Simulation summary

At the r2SCAN+U level, MnO5Sr2Ti (space group Ima2) shows a dNN(Ti–O) of 1.94 Å, a dNN(Mn–O) of 2.02 Å and a dNN(Sr–O) of 2.36 Å.
At the r2SCAN+rVV10 level, Bi2In2Y5 (space group Cmce) shows a shortest In–In bond length of 2.97 Å, a dNN(Y–In) of 3.14 Å and a dNN(Y–Bi) of 3.20 Å.
At the r²SCAN level, Li4O4Pu (space group C2/m) shows a dNN(Li–O) of 1.89 Å and a dNN(Pu–O) of 2.14 Å.
At the r²SCAN level, AuPd6Sb (space group P4/mmm) shows a shortest Pd–Pd bond length of 2.79 Å, a dNN(Pd–Au) of 2.81 Å and a dNN(Pd–Sb) of 2.81 Å.
According to r²SCAN, Li2Pt3Sb2 (space group R3m) has a dNN(Li–Pt) of 2.63 Å and a dNN(Pt–Sb) of 2.66 Å.
According to r2SCAN+rVV10, Cs4HSeBr (space group I4mm) has a dNN(Cs–H) of 2.82 Å, a dNN(Cs–Se) of 3.49 Å and a dNN(Cs–Br) of 3.62 Å.
According to r²SCAN, CaLaPt2 (space group Amm2) has a shortest Pt–Pt bond length of 2.86 Å, a dNN(La–Pt) of 2.98 Å and a dNN(Ca–Pt) of 3.04 Å.
At the r2SCAN+rVV10 level, Ag4IBrCl2 (space group I-4) shows a dNN(Ag–Cl) of 2.58 Å, a dNN(Ag–Br) of 2.69 Å and a dNN(Ag–I) of 2.80 Å.
At the r²SCAN level, Hf2Ir3Sn2 (space group R3m) shows a dNN(Hf–Ir) of 2.72 Å and a dNN(Ir–Sn) of 2.72 Å.
According to r²SCAN, half-Heusler RhSnTa has a dNN(Rh–Sn) of 2.67 Å and a dNN(Ta–Rh) of 2.67 Å.
At the r²SCAN level, K2B2Se3O10 (space group Pnma) shows a dNN(B–O) of 1.42 Å, a dNN(Se–O) of 1.64 Å and a dNN(K–O) of 2.67 Å.
At the r2SCAN+U level, rruffite (Ca2Cu(AsO4)2·2H2O) shows a dNN(H–O) of 0.98 Å, a dNN(As–O) of 1.67 Å, a dNN(Cu–O) of 1.94 Å and a dNN(Ca–O) of 2.38 Å.
According to r²SCAN, Ag2O5Se (space group Pnnm) has a dNN(Se–O) of 1.63 Å and a dNN(Ag–O) of 2.03 Å.
According to r2SCAN+rVV10, ordered CdSe0.8S0.2 (space group P3m1) has a dNN(Cd–S) of 2.54 Å and a dNN(Cd–Se) of 2.63 Å.
At the r²SCAN level, Sr2PdO4 (space group Pbam) shows a dNN(Pd–O) of 2.02 Å and a dNN(Sr–O) of 2.43 Å.
At the r2SCAN+rVV10 level, Cs3AcBi2Se6 (space group C2/m) shows a dNN(Bi–Se) of 2.98 Å, a dNN(Ac–Se) of 3.10 Å and a dNN(Cs–Se) of 3.53 Å.
According to r2SCAN+U, Cl8Li2SnU (space group P-1) has a dNN(Li–Cl) of 2.34 Å, a dNN(U–Cl) of 2.60 Å and a dNN(Sn–Cl) of 2.77 Å.
At the r2SCAN+rVV10 level, KTlCaBr6 (space group P-31c) shows a dNN(Tl–Br) of 2.77 Å, a dNN(Ca–Br) of 2.88 Å and a dNN(K–Br) of 3.23 Å.
According to r2SCAN+rVV10, Br3Fr2K (space group P-3m1) has a dNN(K–Br) of 3.34 Å and a dNN(Fr–Br) of 3.65 Å.
At the r²SCAN level, YMgCu2Ge2 (space group P-3m1) shows a dNN(Cu–Ge) of 2.43 Å, a dNN(Mg–Cu) of 2.73 Å and a dNN(Y–Ge) of 2.99 Å.
At the r²SCAN level, Mg3YZn8 (space group R3m) shows a shortest Zn–Zn bond length of 2.57 Å, a dNN(Mg–Zn) of 2.99 Å and a dNN(Y–Zn) of 3.06 Å.
According to r²SCAN, Au2Be (space group I4/mmm) has a dNN(Au–Be) of 2.51 Å.
According to r²SCAN, NaO8Se2Tl (space group C2/m) has a dNN(Se–O) of 1.60 Å, a dNN(Tl–O) of 2.22 Å and a dNN(Na–O) of 2.32 Å.
At the r2SCAN+rVV10 level, NpRb3S6Sr2 (space group C2/m) shows a dNN(Np–S) of 2.65 Å, a dNN(Sr–S) of 2.98 Å and a dNN(Rb–S) of 3.26 Å.
According to r2SCAN+rVV10, C12H10Cl2NNaO5 (space group P-1) has a dNN(O–H) of 0.98 Å, a dNN(N–H) of 1.05 Å, a dNN(C–H) of 1.08 Å, a dNN(C–O) of 1.24 Å, a dNN(C–N) of 1.34 Å and a shortest C–C bond length of 1.37 Å.
According to r²SCAN, BaCuSr2 (space group Pnna) has a dNN(Sr–Cu) of 3.09 Å and a dNN(Ba–Cu) of 3.18 Å.
According to r²SCAN, Mn5Co3 (space group Cmmm) has a dNN(Mn–Co) of 2.47 Å and a shortest Mn–Mn bond length of 2.52 Å.
According to r²SCAN, CsAgF5 (space group Immm) has a dNN(Ag–F) of 1.91 Å and a dNN(Cs–F) of 3.21 Å.
According to r²SCAN, LaNi2B2 (space group C2/c) has a shortest B–B bond length of 1.77 Å, a dNN(Ni–B) of 2.04 Å and a dNN(La–B) of 2.81 Å.
According to r2SCAN+rVV10, C5H5NOS (space group Pna21) has a dNN(C–H) of 1.08 Å, a dNN(C–O) of 1.23 Å, a dNN(C–N) of 1.31 Å, a shortest C–C bond length of 1.39 Å and a dNN(C–S) of 1.71 Å.